Calculated properties

When Ag2TcCl4F2 [C2/m, no. 12] is calculated with r²SCAN+rVV10, the volume of the conventional unit cell (18 atoms) is 329.9 Å³.
We ran PET-OMAD-S (machine-learned potential) on W2TaSi6 [Fmmm, no. 69] and found that its volume of the conventional unit cell is 493.2 Å³, its number of formula units Z is 4 and its volume per atom is 13.70 Å³.